According to hybrid DFT (HSE06), orthorhombic Mg2Ba2SiGe (space group Pmc2_1) has a volume of the unit cell (12 atoms) of 336.6 Å³.

At the DFT (r2SCAN) level, triclinic Bi3SbO7 (space group P-1) shows a cell volume V of 330.2 Å³, a number of atoms in the cell of 22 and a volume per atom of 15.01 Å³.

At the DFT-PBEsol level, tetragonal Pb2MgS2Se (space group I4mm) shows a unit cell volume of 294.5 Å³, a number of formula units Z of 2 and a volume per atom of 24.54 Å³.

According to DFT (r2SCAN), tetragonal AgZnGa intermetallic (space group I4mm) has a conventional cell volume of 97.98 Å³ and a number of atoms in the cell of 6.

According to DFT (r2SCAN), rhombohedral Sc4Pd3In intermetallic (space group R-3m) has a unit cell volume (hexagonal axes, Z = 3) of 455.5 Å³ and a volume per atom of 18.98 Å³.

At the DFT (r2SCAN) level, rhombohedral Ti3Nb3Pt2 intermetallic (space group R32) shows a unit cell volume (hexagonal axes) of 396.5 Å³, a number of formula units Z of 3 and a volume per atom of 16.52 Å³.

At the r²SCAN+rVV10 level, orthorhombic lanthanum actinium nitride LaAcN2 (space group Pmm2) shows a unit-cell volume of 79.72 Å³ and a number of formula units Z of 1.

According to DFT-PBE, Pb4Nb2O9 (space group P-3m1) has a unit cell volume (Z = 1) of 246.2 Å³.

At the DFT-PBEsol level, Fe3Rh3SiGe2 (space group P-6) shows a unit cell volume (9 atoms) of 122.1 Å³.

According to DFT-PBE, trigonal cadmium mercury zinc sulfide Cd2Hg3Zn3S8 (space group P3m1) has a cell volume of 386.0 Å³, a number of atoms in the cell of 16 and a volume per atom of 24.13 Å³.

At the DFT (r2SCAN) level, tetragonal protactinium rhenium carbide Pa2ReC2 (space group I4/mmm) shows a unit cell volume of 162.2 Å³, a number of atoms in the cell of 10 and a volume per atom of 16.22 Å³.

According to DFT (LDA), AgCuCdSiTe4 (space group I-4) has a cell volume V of 449.6 Å³, a number of atoms in the cell of 16 and a volume per atom of 28.10 Å³.

According to r²SCAN+U+rVV10, trigonal cesium manganese titanium bromide CsMnTiBr6 (space group P3m1) has a volume of the unit cell (Z = 1) of 311.9 Å³.

At the rigid-ion Morse (force field) level, SrCaMg4O6 (space group C2/m) shows a volume of the conventional unit cell of 287.1 Å³ and a number of formula units Z of 2.

At the WC level, CaBiS2Cl (space group C2/m) shows a volume of the unit cell of 517.2 Å³ and a number of atoms in the cell of 20.

At the r²SCAN+D4 level, trigonal lithium bismuth oxide Li3BiO3 (space group P-3) shows a unit cell volume of 190.8 Å³, a number of formula units Z of 2 and a volume per atom of 13.63 Å³.

According to r²SCAN+U, triclinic mercury iron tungsten oxide Hg2FeWO6 (space group P-1) has a volume of the unit cell (Z = 1) of 122.1 Å³ and a volume per atom of 12.21 Å³.

At the DFT-PBE level, rhombohedral indium scandium oxide InScO3 (space group R3) shows a unit cell volume (hexagonal axes, 30 atoms) of 402.1 Å³.

According to SOGGA, orthorhombic Hf2Si2CGe3 (space group Cmm2) has a cell volume of 286.6 Å³ and a number of atoms in the cell of 16.

At the vdW-DF3-opt2 level, orthorhombic potassium iron oxide KFeO2 (space group Pbca) shows a unit cell volume (Z = 16) of 970.9 Å³ and a volume per atom of 15.17 Å³.

According to r²SCAN+rVV10, CuIn2Si2N5 (space group Cmc21) has a unit cell volume of 492.0 Å³ and a number of atoms in the cell of 40.

At the DFT (r2SCAN) level, SrTeSe (space group Cc) shows a unit cell volume of 399.7 Å³, a number of atoms in the cell of 12 and a volume per atom of 33.31 Å³.

According to DFT (r2SCAN), rhombohedral Y4BCF (space group R-3m) has a cell volume V (hexagonal axes, 42 atoms) of 837.9 Å³ and a volume per atom of 19.95 Å³.

According to DFT-PBE, TiGe2O6 (space group C2) has a conventional cell volume (Z = 2) of 289.9 Å³.